crystal	symmetry	system	theory	calculated band gap with spin-orbit coupling [eV]
CdSi0.9Sn0.1P2	I-42d, #122	randomly mixed alloy	HSE06	1.96
Bi2O8TaY	Cmmm, #65	-	HSE06	0.00
MgSn9Y2	P4/mmm, #123	-	r2SCAN	0.00
CTe2Y3	C2/c, #15	-	HSE06	0.00